At the PBE, for the best-conducting or the mean polarisation level, Na3Li2Bi4 (I4/mmm) (wavelength: 633, thickness: 10) shows a lowest plasmon energy (best-conducting or mean polarization) of 4.75 eV.
At the r²SCAN, for the best-conducting or the mean polarisation level, Li13Sn5 (P-3m1) (remark: above a zero of ε1 at 1.66 eV that is too damped to count) shows a lowest plasmon energy (best-conducting or mean polarization) of 12.31 eV.
According to r²SCAN+rVV10, for the best-conducting or the mean polarisation, PtTe (R-3m) (wavelength: 633, thickness: 10) (remark: above a zero of ε1 at 4.81 eV that is too damped to count) has a lowest plasmon energy (best-conducting or mean polarization) of 15.12 eV.
At the PBEsol, for the best-conducting or the mean polarisation level, NaCaCu2Sb4 (P4mm) (wavelength: 633, thickness: 10) shows a lowest plasmon energy (best-conducting or mean polarization) of 2.65 eV.
At the r²SCAN+rVV10, for the best-conducting or the mean polarisation level, NbSe3 (P2_1/m) shows a lowest plasmon energy (best-conducting or mean polarization) of 20.98 eV.
At the r²SCAN, for the best-conducting or the mean polarisation level, Pt4Al5Si3 (I-42m) shows a lowest plasmon energy (best-conducting or mean polarization) of 2.53 eV.
At the PBEsol, for the best-conducting or the mean polarisation level, Lu2NiIr (Fm-3m) (wavelength: 633, thickness: 10) (remark: above a zero of ε1 at 2.17 eV that is too damped to count) shows a lowest plasmon energy (best-conducting or mean polarization) of 11.73 eV.
According to PBE, for the best-conducting or the mean polarisation, YMg3Au4 (Im-3m) (wavelength: 633, thickness: 10) has a lowest plasmon energy (best-conducting or mean polarization) of 6.91 eV.
At the r²SCAN+rVV10, for the best-conducting or the mean polarisation level, Nb4Tc3Pd (Im-3m) shows a lowest plasmon energy (best-conducting or mean polarization) of 10.43 eV.
According to r²SCAN, for the best-conducting or the mean polarisation, Ta2WRu (Fm-3m) has a lowest plasmon energy (best-conducting or mean polarization) of 15.90 eV.
At the r²SCAN+rVV10, for the best-conducting or the mean polarisation level, MgCuGa (Pnma) shows a lowest plasmon energy (best-conducting or mean polarization) of 14.01 eV.
At the r²SCAN, for the best-conducting or the mean polarisation level, Li2MgGe3 (I4_1/amd) shows a lowest plasmon energy (best-conducting or mean polarization) of 15.38 eV.
At the r²SCAN+rVV10, for the best-conducting or the mean polarisation level, SrPtBi (P-6m2) shows a lowest plasmon energy (best-conducting or mean polarization) of 11.19 eV.
According to PBEsol, for the best-conducting or the mean polarisation, LiPdCd2 (Fm-3m) (wavelength: 633, thickness: 10) (remark: above a zero of ε1 at 5.44 eV that is too damped to count) has a lowest plasmon energy (best-conducting or mean polarization) of 10.62 eV.
At the r²SCAN, for the best-conducting or the mean polarisation level, SrBi5 (P4/mmm) shows a lowest plasmon energy (best-conducting or mean polarization) of 5.82 eV.
At the r²SCAN, for the best-conducting or the mean polarisation level, BaIn2Ga2 (I4/mmm) shows a lowest plasmon energy (best-conducting or mean polarization) of 11.37 eV.
At the r²SCAN, for the best-conducting or the mean polarisation level, Sc2B (R-3m) (remark: above a zero of ε1 at 0.95 eV that is too damped to count) shows a lowest plasmon energy (best-conducting or mean polarization) of 15.67 eV.
According to r²SCAN, for the best-conducting or the mean polarisation, BaAl2 (Fd-3m) has a lowest plasmon energy (best-conducting or mean polarization) of 11.13 eV.
According to PBEsol, for the best-conducting or the mean polarisation, K3BaMgSi (P4/nmm) (wavelength: 633, thickness: 10) has a lowest plasmon energy (best-conducting or mean polarization) of 6.38 eV.
According to PBEsol, for the best-conducting or the mean polarisation, LiSrPo3 (Cmcm) (wavelength: 633, thickness: 10) has a lowest plasmon energy (best-conducting or mean polarization) of 2.36 eV.
At the r²SCAN, for the best-conducting or the mean polarisation level, RaAgAu (P-6m2) (wavelength: 633, thickness: 10) (remark: above a zero of ε1 at 1.29 eV that is too damped to count) shows a lowest plasmon energy (best-conducting or mean polarization) of 7.26 eV.
At the r²SCAN, for the best-conducting or the mean polarisation level, LiCu2Al (Fm-3m) shows a lowest plasmon energy (best-conducting or mean polarization) of 13.59 eV.
At the r²SCAN+rVV10, for the best-conducting or the mean polarisation level, WOBrF (Immm) shows a lowest plasmon energy (best-conducting or mean polarization) of 2.79 eV.
According to r²SCAN, for the best-conducting or the mean polarisation, Li2Pt3Cd7 (P-3m1) has a lowest plasmon energy (best-conducting or mean polarization) of 10.71 eV.